NaSr2GaP3 in C2/m | r2SCAN shifted to the HSE06 gap | computed onset above band gap: 1.03 eV | onset of direct absorption at 10 per μm: 2.58 eV | direct absorption at 589 nm: 2.5 per μm | efficiency of an ideal solar cell 0.5 μm thick by direct absorption: 13.3 %
Mg2Pd5Sb in Pbam | DFT-r2SCAN | colour CIELAB (L*): 82 | colour CIELAB (a*): -2 | colour CIELAB (b*): 4 | colour CIELAB (C*): 5
F-43m CuCl(110) on P-4m2 Ga2AsP(100) [zincblende (110)] | r2SCAN+rVV10 with dielectric-dependent hybrid r2SCAN band edges (remark: this method missed its lab check) | valence offset (film less substrate): -0.81 eV | conduction offset (film less substrate): 0.39 eV
YCu4In8 in I4/mmm | DFT-r2SCAN | absorption of a small sphere in water (400 to 700 nm): 8.6 μm²/μm³ | absorption of a small sphere in water (700 to 1350 nm): 2.5 μm²/μm³
SrY2S4 in Cmcm, p-type carriers | HSE06+SOC | Seebeck coefficient at 300 K (doping 1e+18 per cm³): 523 μV/K | Seebeck coefficient at 300 K (doping 1e+19 per cm³): 328 μV/K | Seebeck coefficient at 300 K (doping 1e+20 per cm³): 152 μV/K
Sc2RuNi in P4/mmm | DFT-PBEsol | lowest optical phonon at the zone centre (negative if imaginary): 143.7 cm⁻¹
BaCuSi2P3 in P21/m, silicon vacancy (V_Si) | r2SCAN with HSE06 band edges (remark: further charges may be stable) | emission width at 300 K (electron capture at charge +2): 0.27 eV
CoTe6O13 in P-1 | r2SCAN+U | mean Bader basin volume (Co): 9.6 Å³ | mean Bader basin volume (Te): 16.6 Å³ | mean Bader basin volume (O): 13.8 Å³
NaTcO(AsO4) in Pna21, (110) surface plane | DFT-r2SCAN (remark: may be polar) | surface energy: 0.61 J/m2
Zn2TiO4 in P4322, (001) surface | DFT-r2SCAN (remark: may be polar) | surface energy: 1.63 J/m2
ScTiIrCu in F-43m | DFT-r2SCAN | electrons per atom (filled shells, Cu 3d): 9.7 | band centre from the Fermi level (filled shells, Cu 3d): -3.44 eV
CuInS2(101)/BaO(100) stack | r2SCAN+rVV10 | work of separation: 0.55 J/m² | shortest distance across: 2.03 Å | interface dipole: 1.69 eV
ordered MoSe1.5S0.5 in P3m1 | r2SCAN+rVV10 | elastic constant (C11): 196 GPa | elastic constant (C12): 48.8 GPa | elastic constant (C13): 11.3 GPa | elastic constant (C33): 49.3 GPa | elastic constant (C44): 15.6 GPa | elastic constant (C14): -0.1 GPa
Ce3Al in P63/mmc | vdW-DF3-opt2 | net moment: 0.41 μB/atom
Ta2NbMo3 in P4/mmm, (110) surface, 9.0 Å film | DFT-PBEsol | work function: 4.61 eV
Ni2CoCuSn4 in P-3m1 | DFT-HSE06 | volume: 17.2 Å³/atom